DFT results

Crystal	Space group	Functional	Exfoliation energy without relaxing the layer [meV/Å²]	Layer spacing in the crystal [Å]	Shortest contact between layers [Å]
C₇H₇LaN₂O₈	P-1	r²SCAN+rVV10	41.9	6.20	1.73